When Pt$_{4}$MgSr$_{2}$Ge$_{3}$ [#115] is calculated with r2SCAN, the colour CIELAB (L*) is 77, the colour CIELAB (a*) is 1, the colour CIELAB (b*) is 7 and the colour CIELAB (C*) is 7.